Formula & Symmetry & Method & Result \\
\hline
Sr$_{2}$IrNi & R3m, #160 & HSE06+D3(BJ) & volume of the unit cell (hexagonal axes, 12 atoms) 339.0 Å³; volume per atom 28.25 Å³ \\
orthorhombic perovskite CaVO$_{3}$ & - & GGA-PBEsol & volume of the unit cell 208.8 Å³; number of formula units Z 4 \\
CaCdC2O6 & R-3 & PET-OMAD-S (machine-learned potential) & volume of the unit cell (hexagonal axes, 30 atoms) 353.6 Å³ \\
PrNi$_{5}$Sn & P6$_{3}$/mmc, #194 & r²SCAN & volume of the unit cell (28 atoms) 409.1 Å³ \\
Sc$_{6}$FeZn$_{5}$ & Immm, #71 & GGA-PBEsol & volume of the unit cell (24 atoms) 416.6 Å³ \\
ScAg$_{2}$ & I4/mmm, #139 & revTPSS & volume of the unit cell (6 atoms) 108.7 Å³ \\
C15 Laves phase BaPd2 & Fd-3m & DFT-LDA & volume of the unit cell (Z = 8) 477.7 Å³; volume per atom 19.90 Å³ \\
Cu$_{3}$Se$_{2}$ & R32, #155 & GGA-PBEsol & volume of the unit cell (hexagonal axes, Z = 3) 242.8 Å³; volume per atom 16.18 Å³ \\
Mg4CoO5 & I4/m & r2SCAN+U & volume of the unit cell (Z = 2) 187.4 Å³ \\
KBr & Cmcm, #63 & r²SCAN & volume of the unit cell (Z = 4) 358.8 Å³; volume per atom 44.84 Å³ \\
LiCu2SbSe4 & I-42m & MACE-MPA-0 (machine-learned potential) & volume of the unit cell (Z = 2) 389.3 Å³ \\
VF$_{4}$ & P2$_{1}$/c, #14 & vdW-DF2 & volume of the unit cell (10 atoms) 130.9 Å³ \\
CuMoS$_{2}$ & F$\bar{4}$3m, #216 & r2SCAN+rVV10 & volume of the unit cell 976.0 Å³; number of formula units Z 16; volume per atom 15.25 Å³ \\
ordered In$_{0.5}$Al$_{0.5}$As & P3m1, #156 & GFN1-xTB (tight binding) & volume of the unit cell 193.8 Å³; number of atoms in the cell 8 \\
K$_{2}$BaTa$_{2}$O$_{7}$ & I4/mmm, #139 & r²SCAN & volume of the unit cell (Z = 2) 353.4 Å³ \\
Cu$_{2}$HgSiSe$_{4}$ & I$\bar{4}$2m, #121 & PBEsol+D3(BJ) & volume of the unit cell (Z = 2) 343.9 Å³ \\